First-principles data

| Formula | Space group | Functional | Result |
|---|---|---|---|
| hexagonal SrGaSn | No. 194 | r²SCAN | per-atom electron population of the occupied Ga(4s) states 1.3; occupied Ga 4s band centre relative to E<sub>F</sub> -6.75 eV; per-atom electron population of the occupied Ga(4p) states 2.4; occupied Ga 4p band centre relative to E<sub>F</sub> -3.06 eV; per-atom electron population of the occupied Sn(5s) states 1.4; occupied Sn 5s band centre relative to E<sub>F</sub> -7.76 eV |
| triclinic C<sub>8</sub>H<sub>5</sub>FeNO<sub>2</sub>S | No. 2 | r²SCAN+rVV10 | per-atom electron population of the occupied C(2p) states 2.6; occupied C 2p band centre relative to the VBM -5.15 eV; per-atom electron population of the occupied O(2p) states 4.4; occupied O 2p band centre relative to the VBM -6.41 eV; per-atom electron population of the occupied S(3p) states 4.2; occupied S 3p band centre relative to the VBM -2.74 eV |
| TiMoAs | P-62m | r²SCAN | per-atom electron population of the occupied Ti(3d) states 2.9; occupied Ti 3d band centre relative to E<sub>F</sub> -1.99 eV; per-atom electron population of the occupied Mo(4d) states 5.6; occupied Mo 4d band centre relative to E<sub>F</sub> -2.23 eV; per-atom electron population of the occupied As(4s) states 1.4; occupied As 4s band centre relative to E<sub>F</sub> -12.31 eV |
| VCr2Ge | P42/mmc | r²SCAN | per-atom electron population of the occupied V(3d) states 4.0; occupied V 3d band centre relative to E<sub>F</sub> -1.85 eV; per-atom electron population of the occupied Cr(3d) states 5.2; occupied Cr 3d band centre relative to E<sub>F</sub> -2.23 eV; per-atom electron population of the occupied Ge(4s) states 1.3; occupied Ge 4s band centre relative to E<sub>F</sub> -10.06 eV |
| monoclinic BiIn<sub>3</sub>Te<sub>6</sub> | No. 11 | r²SCAN+rVV10 | per-atom electron population of the occupied Te(5s) states 1.8; occupied Te 5s band centre relative to the VBM -11.19 eV; per-atom electron population of the occupied Te(5p) states 4.3; occupied Te 5p band centre relative to the VBM -2.74 eV |
| hexagonal PdCu<sub>6</sub>Ga | No. 187 | r²SCAN | per-atom electron population of the occupied Ga(4p) states 2.8; occupied Ga 4p band centre relative to E<sub>F</sub> -4.04 eV |
| rhombohedral Ba<sub>6</sub>Co<sub>2</sub>ON<sub>6</sub> | No. 148 | r²SCAN | per-atom electron population of the occupied N(2p) states 4.3; occupied N 2p band centre relative to E<sub>F</sub> -3.24 eV |
| monoclinic AgAu<sub>3</sub>In | No. 11 | r²SCAN | per-atom electron population of the occupied Ag(4d) states 9.8; occupied Ag 4d band centre relative to E<sub>F</sub> -4.78 eV; per-atom electron population of the occupied Au(5d) states 9.7; occupied Au 5d band centre relative to E<sub>F</sub> -4.58 eV; per-atom electron population of the occupied In(5s) states 1.3; occupied In 5s band centre relative to E<sub>F</sub> -6.20 eV |
| orthorhombic Y<sub>5</sub>In<sub>2</sub>Ge<sub>2</sub> | No. 64 | r²SCAN | per-atom electron population of the occupied Ge(4s) states 1.4; occupied Ge 4s band centre relative to E<sub>F</sub> -8.32 eV; per-atom electron population of the occupied Ge(4p) states 3.1; occupied Ge 4p band centre relative to E<sub>F</sub> -2.15 eV |
| Zr3TaFe8 | R3m | r²SCAN | per-atom electron population of the occupied Zr(4d) states 3.2; occupied Zr 4d band centre relative to E<sub>F</sub> -2.45 eV; per-atom electron population of the occupied Ta(5d) states 4.0; occupied Ta 5d band centre relative to E<sub>F</sub> -2.55 eV; per-atom electron population of the occupied Fe(3d) states 6.7; occupied Fe 3d band centre relative to E<sub>F</sub> -2.64 eV |
| orthorhombic Na<sub>2</sub>BaH<sub>4</sub> | No. 63 | r²SCAN+rVV10 | per-atom electron population of the occupied Ba(5p) states 6.0; occupied Ba 5p band centre relative to the VBM -11.64 eV; per-atom electron population of the occupied H(1s) states 1.6; occupied H 1s band centre relative to the VBM -0.83 eV |
| tetragonal LaRh<sub>2</sub>GaSn | No. 129 | r²SCAN | per-atom electron population of the occupied Sn(5p) states 2.6; occupied Sn 5p band centre relative to E<sub>F</sub> -3.10 eV |